Calculated properties

formula; space group; method; result
orthorhombic C₂Lu₂Re; Pnma; r2SCAN; "energy above the convex hull 0.0 meV atom⁻¹; atomization energy per atom 6.87 eV/atom; total DOS at the Fermi energy 0.32 per eV per atom; bare electronic specific heat coefficient γ 3.75 mJ/(mol K²); mass per unit volume 12.11 g/cm^3; formation energy with SOC -0.578 eV/atom"
rhombohedral Ag₈SrTe₆; R3̄; r2SCAN+rVV10; "energy above the convex hull 70 meV atom⁻¹; atomization energy per atom 3.09 eV/atom; total DOS at the Fermi energy 0.59 per eV per atom; bare electronic specific heat coefficient γ 20.8 mJ/(mol K²); mass per unit volume 7.15 g/cm^3; formation energy with SOC -0.268 eV/atom"
hexagonal CaGa₆Pt₄; P6̄m2; r2SCAN; "energy above the convex hull 14 meV atom⁻¹; atomization energy per atom 4.57 eV/atom; total DOS at the Fermi energy 0.35 per eV per atom; bare electronic specific heat coefficient γ 9.2 mJ/(mol K²); mass per unit volume 10.99 g/cm^3; formation energy with SOC -0.746 eV/atom"
monoclinic Au₃Ca₆Cu; P2₁/m; r2SCAN; "energy above the convex hull 85 meV atom⁻¹; atomization energy per atom 3.17 eV/atom; total DOS at the Fermi energy 0.67 per eV per atom; bare electronic specific heat coefficient γ 15.8 mJ/(mol K²); mass per unit volume 5.19 g/cm^3; formation energy with SOC -0.517 eV/atom"
V3NiRh4; Pmma; r2SCAN; "energy above the convex hull 35 meV atom⁻¹; atomization energy per atom 5.42 eV/atom; total DOS at the Fermi energy 0.74 per eV per atom; bare electronic specific heat coefficient γ 13.84 mJ/(mol K²); mass per unit volume 9.87 g/cm^3"
hexagonal As₇Ce₂Cu₉Mn₃; P6̄; r2SCAN; "energy above the convex hull 26 meV atom⁻¹; atomization energy per atom 3.93 eV/atom; total DOS at the Fermi energy 0.06 per eV per atom; bare electronic specific heat coefficient γ 2.9 mJ/(mol K²); mass per unit volume 7.55 g/cm^3"
Sr2Pd4ZnSi3; P-4m2; r2SCAN; "energy above the convex hull 17 meV atom⁻¹; atomization energy per atom 4.27 eV/atom; total DOS at the Fermi energy 0.49 per eV per atom; bare electronic specific heat coefficient γ 11.6 mJ/(mol K²); mass per unit volume 6.65 g/cm^3"
orthorhombic Au₆YZn₆; Immm; r2SCAN; "energy above the convex hull 9 meV atom⁻¹; atomization energy per atom 2.98 eV/atom; total DOS at the Fermi energy 0.30 per eV per atom; bare electronic specific heat coefficient γ 9.2 mJ/(mol K²); mass per unit volume 12.75 g/cm^3; formation energy with SOC -0.407 eV/atom"
tetragonal BaNi₄Si₄; I4/m; r2SCAN; "energy above the convex hull 70 meV atom⁻¹; atomization energy per atom 4.84 eV/atom; total DOS at the Fermi energy 0.48 per eV per atom; bare electronic specific heat coefficient γ 10.26 mJ/(mol K²); mass per unit volume 5.88 g/cm^3"
tetragonal CdPd₂Yb₂; P4/mbm; r2SCAN; "energy above the convex hull 5 meV atom⁻¹; atomization energy per atom 3.41 eV/atom; total DOS at the Fermi energy 0.99 per eV per atom; bare electronic specific heat coefficient γ 11.65 mJ/(mol K²); mass per unit volume 10.26 g/cm^3; formation energy with SOC -0.771 eV/atom"
CaPd2Ag10; Fmmm; r2SCAN; "energy above the convex hull 56 meV atom⁻¹; atomization energy per atom 3.11 eV/atom; total DOS at the Fermi energy 0.30 per eV per atom; bare electronic specific heat coefficient γ 9.2 mJ/(mol K²); mass per unit volume 9.19 g/cm^3"
tetragonal ordered Sn₀.₇₅Ge₀.₂₅; P4̄m2; r2SCAN; "energy above the convex hull 40 meV atom⁻¹; atomization energy per atom 3.38 eV/atom; total DOS at the Fermi energy 0.04 per eV per atom; bare electronic specific heat coefficient γ 0.10 mJ/(mol K²); mass per unit volume 5.55 g/cm^3; formation energy with SOC 0.040 eV/atom"
Ca2Zn4In3Al; P-4m2; r2SCAN; "energy above the convex hull 75 meV atom⁻¹; atomization energy per atom 2.39 eV/atom; total DOS at the Fermi energy 0.36 per eV per atom; bare electronic specific heat coefficient γ 8.5 mJ/(mol K²); mass per unit volume 5.48 g/cm^3"
trigonal In₇Mg₂; P3̄1m; r2SCAN; "energy above the convex hull 33 meV atom⁻¹; atomization energy per atom 2.29 eV/atom; total DOS at the Fermi energy 0.39 per eV per atom; bare electronic specific heat coefficient γ 8.28 mJ/(mol K²); mass per unit volume 6.30 g/cm^3"
tetragonal Nb₂Zr₅; I4/mmm; r2SCAN; "energy above the convex hull 69 meV atom⁻¹; atomization energy per atom 5.83 eV/atom; total DOS at the Fermi energy 1.44 per eV per atom; bare electronic specific heat coefficient γ 23.80 mJ/(mol K²); mass per unit volume 6.99 g/cm^3"
hexagonal IrSc₆Se₂; P6̄2m; r2SCAN; "energy above the convex hull 96 meV atom⁻¹; atomization energy per atom 5.07 eV/atom; total DOS at the Fermi energy 0.93 per eV per atom; bare electronic specific heat coefficient γ 19.80 mJ/(mol K²); mass per unit volume 5.70 g/cm^3; formation energy with SOC -1.029 eV/atom"
triclinic O₂₀Pa₉Sr; P1̄; r2SCAN; "energy above the convex hull 0.0 meV atom⁻¹; atomization energy per atom 7.73 eV/atom; total DOS at the Fermi energy 0.22 per eV per atom; bare electronic specific heat coefficient γ 15.6 mJ/(mol K²); mass per unit volume 10.02 g/cm^3; formation energy with SOC -3.875 eV/atom"
monoclinic BiCoHf₃; P2₁/m; r2SCAN; "energy above the convex hull 86 meV atom⁻¹; atomization energy per atom 5.45 eV/atom; total DOS at the Fermi energy 0.66 per eV per atom; bare electronic specific heat coefficient γ 7.80 mJ/(mol K²); mass per unit volume 12.85 g/cm^3; formation energy with SOC -0.221 eV/atom"
cubic Au₂BPd₆; Fm3̄m; r2SCAN; "energy above the convex hull 6 meV atom⁻¹; atomization energy per atom 4.39 eV/atom; total DOS at the Fermi energy 0.26 per eV per atom; bare electronic specific heat coefficient γ 5.58 mJ/(mol K²); mass per unit volume 13.05 g/cm^3; formation energy with SOC -0.209 eV/atom"
tetragonal AgLa₂Ni₄Si₃; P4̄m2; r2SCAN; "energy above the convex hull 84 meV atom⁻¹; atomization energy per atom 4.92 eV/atom; total DOS at the Fermi energy 0.67 per eV per atom; bare electronic specific heat coefficient γ 15.7 mJ/(mol K²); mass per unit volume 7.00 g/cm^3"
monoclinic HfTe₄V; P2/m; r2SCAN+rVV10; "energy above the convex hull 66 meV atom⁻¹; atomization energy per atom 4.30 eV/atom; total DOS at the Fermi energy 0.34 per eV per atom; bare electronic specific heat coefficient γ 4.80 mJ/(mol K²); mass per unit volume 7.27 g/cm^3; formation energy with SOC -0.701 eV/atom"
monoclinic CsRh₅Te₈; C2/m; r2SCAN+rVV10; "energy above the convex hull 12 meV atom⁻¹; atomization energy per atom 4.10 eV/atom; total DOS at the Fermi energy 0.34 per eV per atom; bare electronic specific heat coefficient γ 11.1 mJ/(mol K²); mass per unit volume 7.68 g/cm^3; formation energy with SOC -0.530 eV/atom"
tetragonal PtZr₄; I4/m; r2SCAN; "energy above the convex hull 65 meV atom⁻¹; atomization energy per atom 6.13 eV/atom; total DOS at the Fermi energy 0.86 per eV per atom; bare electronic specific heat coefficient γ 10.15 mJ/(mol K²); mass per unit volume 8.83 g/cm^3; formation energy with SOC -0.434 eV/atom"
RbCuBr3; I4/mmm; r2SCAN+rVV10; "energy above the convex hull 0.0 meV atom⁻¹; atomization energy per atom 2.95 eV/atom; total DOS at the Fermi energy 0.13 per eV per atom; bare electronic specific heat coefficient γ 1.50 mJ/(mol K²); mass per unit volume 4.64 g/cm^3"